First-principles data

r2SCAN predicts that recoil-free γ-ray resonance absorption by osmium-189 in Ce2UOs3 in R-3m has an Os IS (vs. 189Ir source) of -1.39 mm/s. r2SCAN+rVV10 predicts that recoil-free γ-ray resonance absorption by osmium-189 in KNaOsCl6 in P312 has an Os IS (vs. 189Ir source) of 1.01 mm/s. r2SCAN+rVV10 gives recoil-free γ-ray resonance absorption by osmium-189 in Na3OsBr8 in C222 an Os IS (vs. 189Ir source) of 0.49 mm/s.